Simulation summary

CuAl in Pm$\bar{3}$m, cubic was studied in BEEF-vdW, where its unit cell volume equals 27.08 Å³, its number of formula units Z equals 1 and its volume per atom equals 13.54 Å³.
Within DFT-r2SCAN, MgPd6BBi in P42/mmc is found to have a unit cell volume (18 atoms) of 278.6 Å³ and a volume per atom of 15.48 Å³.
Within DFT-HSE06, BaMnNiP$_{2}$ in I$\bar{4}$m2, tetragonal is found to have a unit cell volume of 177.7 Å³ and a number of atoms in the cell of 10.
Pr$_{2}$Ga in Pnma, orthorhombic was studied in r2SCAN+rVV10, where its unit cell volume equals 340.8 Å³, its number of atoms in the cell equals 12 and its volume per atom equals 28.40 Å³.
LiNbO3 in C2/m was studied in SevenNet-0 (machine-learned potential), where its unit cell volume (Z = 4) equals 251.9 Å³.
Within DFT-r2SCAN, V$_{5}$Ge$_{3}$ in I4/mcm, tetragonal is found to have a unit cell volume (Z = 4) of 443.2 Å³.
Mn$_{2}$ScTaO$_{6}$ in R3, rhombohedral was studied in DFT-r2SCAN, where its unit cell volume (hexagonal axes) equals 345.6 Å³, its number of atoms in the cell equals 30 and its volume per atom equals 11.52 Å³.
rock-salt ZrSe was studied in r2SCAN+rVV10, where its unit cell volume (8 atoms) equals 162.3 Å³.
Within EAM (force field), Ti$_{2}$CuAl in P4/mmm, tetragonal (remark: doubtful: it relaxed to a cell whose proportions differ from the given one's by over 8%) is found to have a unit cell volume of 64.22 Å³ and a number of formula units Z of 1.
Within DFT-PBEsol, Be$_{3}$AlTi$_{4}$N$_{7}$ in P3m1, trigonal is found to have a unit cell volume (Z = 1) of 129.6 Å³.
MgCu$_{2}$HfO$_{4}$ in P$\bar{6}$m2, hexagonal was studied in DFT-PBE, where its unit cell volume equals 99.35 Å³ and its number of atoms in the cell equals 8.
Within DFT (LDA), B2 TaW is found to have a unit cell volume of 32.16 Å³ and a number of formula units Z of 1.
Within PET-MAD-S 1.6 (machine-learned potential), Zr$_{2}$ZnAl in I4/mmm, tetragonal is found to have a unit cell volume of 149.9 Å³, a number of formula units Z of 2 and a volume per atom of 18.73 Å³.
Within r2SCAN+U+rVV10, HgCo12Si16O41Cl8 in Cm is found to have a unit cell volume of 2073 Å³ and a number of formula units Z of 2.
Within DFT-r2SCAN, Sr$_{3}$VO$_{6}$ in Cmc2$_{1}$, orthorhombic is found to have a unit cell volume (40 atoms) of 666.8 Å³.
Within DFT-r2SCAN, YNi$_{6}$Ga$_{4}$ in P$\bar{6}$m2, hexagonal is found to have a unit cell volume of 148.6 Å³ and a number of formula units Z of 1.
Sn$_{2}$SbS$_{2}$I$_{3}$ in Cmcm, orthorhombic was studied in rev-vdW-DF2, where its unit cell volume (Z = 4) equals 965.2 Å³.
Within rev-vdW-DF2, dimercury dichloride in Pm$\bar{3}$m, cubic is found to have a unit cell volume of 46.56 Å³ and a number of atoms in the cell of 2.
Within DFT-PBE, CuRh$_{3}$ in Pm$\bar{3}$m, cubic is found to have a unit cell volume (4 atoms) of 55.12 Å³.
Within PET-MAD-S 1.6 (machine-learned potential), Sc$_{2}$InAlN$_{4}$ in I$\bar{4}$m2, tetragonal is found to have a unit cell volume of 175.6 Å³ and a number of formula units Z of 2.
SrLaNiO$_{4}$ in Cmmm, orthorhombic was studied in r2SCAN+U, where its unit cell volume equals 365.1 Å³ and its number of formula units Z equals 4.
Zr$_{3}$GeN$_{2}$ in P6$_{3}$/mmc, hexagonal was studied in DFT-r2SCAN, where its unit cell volume (12 atoms) equals 174.0 Å³.
AlB$_{3}$P$_{4}$ in Imm2, orthorhombic was studied in PBE+D3(BJ), where its unit cell volume (Z = 2) equals 270.9 Å³.
Within DFT-r2SCAN, CsYO$_{2}$ in P6$_{3}$/mmc, hexagonal is found to have a unit cell volume (8 atoms) of 147.8 Å³.